DFT results

HSE06 run on tetragonal MgGa2SnN4 (I-42m, #121) finished: calculated minimum direct band gap = 2.40 eV, bandgap calculated with spin–orbit coupling (SOC) = 2.39 eV
r2SCAN+rVV10 run on orthorhombic Rh3Bi12Cl2 (Fddd, #70) finished: average QTAIM charge of Rh = -0.67 e, average QTAIM charge of Bi = 0.29 e, average QTAIM charge of Cl = -0.74 e
r2SCAN shifted to the HSE06 gap run on rhombohedral Cs2NaRh3F12 (R-3m, #166) finished: ordinary-ray index of refraction at a wavelength of 589 nm = 1.74, refractive index n in the crystallographic c direction at λ = 589 nm = 1.66
r2SCAN+U run on NiGaO3 (P-1) finished: calculated minimum direct band gap = 0.75 eV